Simulation summary

According to DFT-r2SCAN, Zr3CSe3 (space group P21/m) has a mean ε2 over 800–2500 nm (interband only, no Drude term) of 10.